## RuPoBr₆ (space group P3̄1c)
HSE06+D3 results
cell volume per atom: 29.0 Å^3/atom